DFT results

compound  symmetry  functional  remark  result
PdInGaTe₄  I4̄, no. 82  r2SCAN+rVV10  -  total spin moment 0.00 μB per formula unit
CsNaMoBr6  P312  r2SCAN+U+rVV10  -  total spin moment 2.00 μB per formula unit
TaCoIr₂  P4/mmm, no. 123  DFT (r2SCAN)  -  total spin moment 0.00 μB/formula unit
Ruddlesden-Popper SrGd₂Al₂O₇  -  DFT (r2SCAN)  -  magnetic moment 0.00 μB per formula unit
Au2RuCl6  C2/c  r2SCAN+rVV10  -  total spin moment 1.9 μB/formula unit
Ba2TeF2  I4/mmm  DFT (r2SCAN)  -  magnetic moment per formula unit 0.00 μB
VSn₂S₄Se₂  C2/m, no. 12  HSE06+D3(BJ)  another spin order may be lower  magnetic moment 1.00 μB/formula unit
SiO₂  Cmcm, no. 63  DFT-PBE  -  magnetic moment per formula unit 0.00 μB
YMn₈Zn₃  I4₁/amd, no. 141  DFT-PBE  another spin order may be lower  magnetic moment 5.12 μB/formula unit
AlTi₁₇O₃₆  I4̄m2, no. 119  r2SCAN+U  the magnetic order is undecided  magnetic moment 0.98 μB/formula unit
Mg8Hg4Zn3BeS16  I-4m2  r2SCANh  -  total magnetic moment 0.00 μB per formula unit
BaSr5As3  P1  DFT (r2SCAN)  -  magnetic moment 0.00 μB/formula unit
Mg2Al2O5  Ima2  DFT (r2SCAN)  -  total spin moment 0.00 μB per formula unit
Y₄BS₃  R3̄m, no. 166  r2SCAN+rVV10  the magnetic order is undecided  total magnetic moment per formula unit 0.62 μB
half-Heusler TiPtSn  -  r2SCAN+rVV10  -  magnetic moment 0.00 μB/formula unit
Ga(CO3)F  P21/c  r2SCAN+rVV10  -  magnetic moment per formula unit 0.00 μB
CuGe2SnO5  P3m1  rev-vdW-DF2  -  magnetic moment per formula unit 0.24 μB
Y₅Pd₂Sb  I4/mcm, no. 140  DFT (r2SCAN)  -  net magnetic moment 0.00 μB per formula unit
NpPd₃  P6₃/mmc, no. 194  PBEsol+SOC  another spin order may be lower  magnetic moment 2.93 μB per formula unit
VWS₂Te₂  P6̄m2, no. 187  DFT (LDA)  -  total magnetic moment 0.39 μB per formula unit
Ra₃FeO₅  I422, no. 97  DFT (r2SCAN)  -  total spin moment 0.00 μB per formula unit
Ti₆CuGe₂  P6̄2m, no. 189  DFT (r2SCAN)  -  net magnetic moment 0.00 μB/formula unit
FePt5Cu2  I4/mmm  DFT (r2SCAN)  -  total magnetic moment 5.30 μB per formula unit
Sc2Hf5N8  I4/mmm  DFT (r2SCAN)  -  magnetic moment 0.00 μB/formula unit
FePd  Pm3̄m, no. 221  DFT-PBEsol  not the ground state  magnetic moment 3.41 μB/formula unit
MnFe₄Pt₅  P2/m, no. 10  DFT-PBE  not the ground state  magnetic moment 16.77 μB per formula unit
Sr₂InRuO₆  P2₁/c, no. 14  DFT-PBE  -  magnetic moment per formula unit 0.00 μB
SmPtGe₂  Immm, no. 71  DFT (r2SCAN)  4f moments left out  net moment per formula unit 0.00 μB
Ta₇Co₃B₈  P6/mmm, no. 191  DFT-PBE  -  net moment per formula unit 0.27 μB
BaTeF  Cmce, no. 64  DFT (r2SCAN)  -  total spin moment per formula unit 0.00 μB
Nb₄SeS  P4mm, no. 99  r2SCAN+rVV10  -  total magnetic moment 0.00 μB per formula unit
VIn3Al8Sb12  P1  r2SCAN+rVV10  -  magnetic moment 0.00 μB/formula unit